GaBe2N in P63/mmc
functional: DFT-r2SCAN
cell volume (Z = 2): 79.84 Å³